According to r²SCAN+U, Ba₃Ti₂Tc₂O₁₁ [Pm] has a unit cell volume of 226.4 Å³ and a number of atoms in the cell of 18.

At the r²SCAN+rVV10 level, Mg2ZnTe3 [Cmc21] shows a unit cell volume (Z = 4) of 758.9 Å³ and a volume per atom of 31.62 Å³.

At the r2SCAN meta-GGA level, CrPd₆Pt₂ [P-1] shows a unit cell volume of 133.7 Å³ and a number of atoms in the cell of 9.

According to HISS, η-Ti3N2 [R-3m] has a unit cell volume (hexagonal axes, Z = 3) of 162.4 Å³.

According to r²SCAN+rVV10, CdOI₂ [C2/c] has a unit cell volume of 2904 Å³ and a number of atoms in the cell of 96.

At the r2SCAN meta-GGA level, Ti₂Cd [I4/mmm] shows a unit cell volume (6 atoms) of 109.0 Å³.

According to GGA-PBE, zinc-blende CdSe has a unit cell volume of 238.6 Å³, a number of formula units Z of 4 and a volume per atom of 29.82 Å³.

According to r2SCAN meta-GGA, In₂SbBi [I-42d] has a unit cell volume of 589.6 Å³ and a number of formula units Z of 4.

According to r2SCAN meta-GGA, AgZnGaSe₃ [Cm] has a unit cell volume (Z = 2) of 290.2 Å³.

At the r²SCAN+D3(BJ) level, Hf₂Au₃Zn [P4mm] shows a unit cell volume of 106.5 Å³, a number of atoms in the cell of 6 and a volume per atom of 17.75 Å³.

According to GFN1-xTB (tight binding), ZrSSe [R3m] (remark: doubtful: it relaxed to a cell whose proportions differ from the given one's by over 8%) has a unit cell volume (hexagonal axes) of 200.9 Å³ and a number of formula units Z of 3.

According to GGA-PBEsol, ScAu₂Al [Fm-3m] has a unit cell volume (Z = 4) of 275.7 Å³ and a volume per atom of 17.23 Å³.